1. Zr4PtZn [C2/m]: PBEsol minimum interatomic distance 2.854 Å